Simulation summary

1. Mn3WO6 [R-3]: r2SCAN+U specific heat at 300 K 0.458 J/(g K)